When TlCu3Se2 in C2/m is calculated with r²SCAN, the unit cell volume (Z = 4) is 472.3 Å³.
We ran PBEsol on BaPb2 in P-3m1 and found that its unit cell volume (3 atoms) is 109.0 Å³ and its volume per atom is 36.33 Å³.
When BaSn2Te3 in C2/c is calculated with LDA (remark: doubtful), the unit cell volume (24 atoms) is 825.5 Å³.
When CaSmNiFeO6 in Pc is calculated with HSE06, the unit cell volume (20 atoms) is 215.8 Å³.